[SevenNet-0 (machine-learned potential)] YSc2Ga2N5 (space group I4/mmm, tetragonal): volume of the conventional unit cell (20 atoms) = 233.6 Å³
[GGA-PBEsol] wurtzite boron monophosphide: unit cell volume = 46.20 Å³, number of atoms in the cell = 4
[r²SCAN] Na4LiNp3N8 (space group R-3m, rhombohedral): unit cell volume (hexagonal axes, Z = 3) = 665.3 Å³, volume per atom = 13.86 Å³
[GGA-PBEsol] Sc2IrPd (space group P4/mmm): cell volume (Z = 1) = 67.18 Å³, volume per atom = 16.79 Å³
[PBE+U] Eu2Au2Cd (space group P4/mbm, tetragonal): unit cell volume (10 atoms) = 278.7 Å³, volume per atom = 27.87 Å³
[GGA-PBEsol] RuCo4Al5 (space group P4/mmm, tetragonal): volume of the unit cell = 116.8 Å³, number of atoms in the cell = 10, volume per atom = 11.68 Å³
[GGA-PBEsol] wurtzite MgS (space group P63mc): cell volume (4 atoms) = 90.19 Å³, volume per atom = 22.55 Å³
[MACE-MPA-0 (machine-learned potential)] Sr2RuPbO6 (space group P4/mmm, tetragonal): unit-cell volume = 142.5 Å³, number of atoms in the cell = 10
[PET-MAD-S 1.6 (machine-learned potential)] open-framework Si (Si24) (space group Cmcm): unit cell volume (24 atoms) = 523.3 Å³
[GGA-PBEsol] ScZrGa (space group I4mm, tetragonal): unit cell volume (6 atoms) = 119.3 Å³
[GGA-PBEsol] ordered Zr0.5Ti0.5O2 (space group Pmc2_1, orthorhombic): volume of the conventional unit cell = 220.8 Å³, number of atoms in the cell = 12, volume per atom = 18.40 Å³
[r²SCAN] Rh3S8 (space group R-3, rhombohedral): conventional cell volume (hexagonal axes, Z = 3) = 551.4 Å³, volume per atom = 16.71 Å³
[r²SCAN] SmAgO2 (space group R-3m): volume of the unit cell (hexagonal axes, 12 atoms) = 213.2 Å³, volume per atom = 17.77 Å³
[GGA-PBEsol] RaSnCl3F3 (space group P1, triclinic): unit cell volume (Z = 1) = 193.6 Å³
[r2SCAN+D4] LiBiSI2 (space group P3m1): conventional cell volume = 161.2 Å³, number of atoms in the cell = 5, volume per atom = 32.25 Å³
[PET-OMat-S+D3(BJ) (machine-learned potential)] TaVMo2O11 (space group R3m, rhombohedral): unit cell volume (hexagonal axes, 45 atoms) = 678.0 Å³, volume per atom = 15.07 Å³